DFT-r2SCAN predicts that rhombohedral IrY$_6$O$_{12}$ in #148 has a 1D u$_{rms}$(Y) at 0 K of 0.035 Å, a 1D u$_{rms}$(Ir) at 0 K of 0.025 Å and a 1D u$_{rms}$(O) at 0 K of 0.055 Å.

DFT-r2SCAN gives tetragonal Gd$_4$Na$_5$Si$_4$O$_{16}$F in #82 a 1D u$_{rms}$(Na) at 0 K of 0.071 Å, a 1D u$_{rms}$(Gd) at 0 K of 0.031 Å, a 1D u$_{rms}$(Si) at 0 K of 0.041 Å, a 1D u$_{rms}$(O) at 0 K of 0.059 Å and a 1D u$_{rms}$(F) at 0 K of 0.064 Å.

r²SCAN+U predicts that monoclinic VTa$_2$O$_6$ in #12 has a 1D u$_{rms}$(Ta) at 0 K of 0.027 Å, a 1D u$_{rms}$(V) at 0 K of 0.044 Å and a 1D u$_{rms}$(O) at 0 K of 0.057 Å.

r²SCAN+U gives columbite nickel niobate a 1D u$_{rms}$(Ni) at 0 K of 0.039 Å, a 1D u$_{rms}$(Nb) at 0 K of 0.032 Å and a 1D u$_{rms}$(O) at 0 K of 0.054 Å.

r²SCAN+rVV10 predicts that sudovikovite (platinum diselenide) has a 1D u$_{rms}$(Pt) at 0 K of 0.029 Å and a 1D u$_{rms}$(Se) at 0 K of 0.038 Å.

DFT-r2SCAN predicts that orthorhombic VSr$_2$O$_4$Cl in #57 has a 1D u$_{rms}$(Sr) at 0 K of 0.042 Å, a 1D u$_{rms}$(V) at 0 K of 0.039 Å, a 1D u$_{rms}$(O) at 0 K of 0.061 Å and a 1D u$_{rms}$(Cl) at 0 K of 0.064 Å.

r²SCAN+U predicts that MgMnO3 in Pnma has a 1D u$_{rms}$(Mg) at 0 K of 0.053 Å, a 1D u$_{rms}$(Mn) at 0 K of 0.033 Å and a 1D u$_{rms}$(O) at 0 K of 0.053 Å.

DFT-r2SCAN predicts that Ba2NiN2 in I4/mmm has a 1D u$_{rms}$(Ba) at 0 K of 0.039 Å, a 1D u$_{rms}$(Ni) at 0 K of 0.045 Å and a 1D u$_{rms}$(N) at 0 K of 0.069 Å.

DFT-r2SCAN gives trigonal PdGeF$_6$ in #163 a 1D u$_{rms}$(Pd) at 0 K of 0.037 Å, a 1D u$_{rms}$(Ge) at 0 K of 0.036 Å and a 1D u$_{rms}$(F) at 0 K of 0.061 Å.

DFT-r2SCAN predicts that monoclinic NbCaF$_7$ in #11 has a 1D u$_{rms}$(Ca) at 0 K of 0.054 Å, a 1D u$_{rms}$(Nb) at 0 K of 0.035 Å and a 1D u$_{rms}$(F) at 0 K of 0.065 Å.

DFT-r2SCAN predicts that Pr3WO6Cl3 in P63/m has a 1D u$_{rms}$(Pr) at 0 K of 0.033 Å, a 1D u$_{rms}$(W) at 0 K of 0.026 Å, a 1D u$_{rms}$(O) at 0 K of 0.054 Å and a 1D u$_{rms}$(Cl) at 0 K of 0.053 Å.

r²SCAN+rVV10 gives CdSnSb2 in I-42d a 1D u$_{rms}$(Cd) at 0 K of 0.048 Å, a 1D u$_{rms}$(Sn) at 0 K of 0.042 Å and a 1D u$_{rms}$(Sb) at 0 K of 0.042 Å.

DFT-r2SCAN predicts that rhombohedral GaSb$_3$P$_6$O$_{24}$ in #146 has a 1D u$_{rms}$(Ga) at 0 K of 0.037 Å, a 1D u$_{rms}$(Sb) at 0 K of 0.029 Å, a 1D u$_{rms}$(P) at 0 K of 0.038 Å and a 1D u$_{rms}$(O) at 0 K of 0.059 Å.

DFT-r2SCAN gives columbite copper niobate a 1D u$_{rms}$(Cu) at 0 K of 0.041 Å, a 1D u$_{rms}$(Nb) at 0 K of 0.033 Å and a 1D u$_{rms}$(O) at 0 K of 0.055 Å.

DFT-r2SCAN predicts that cubic K$_3$SbO$_3$ in #198 has a 1D u$_{rms}$(K) at 0 K of 0.062 Å, a 1D u$_{rms}$(Sb) at 0 K of 0.042 Å and a 1D u$_{rms}$(O) at 0 K of 0.072 Å.